Crystal	Space group	Method	Result
Cs3MnS4	C2/c	r2SCAN+rVV10	unit cell volume 1080 Å³; number of formula units Z 4
RhCu	P3m1	DFT-LDA	unit cell volume (Z = 2) 49.30 Å³
Sr3Y2Fe2Nb2As2N6S	I4/mmm	r2SCAN meta-GGA	unit cell volume 613.8 Å³; number of atoms in the cell 36
hcp Co	-	DFT (PBEsol)	unit cell volume 20.64 Å³; number of atoms in the cell 2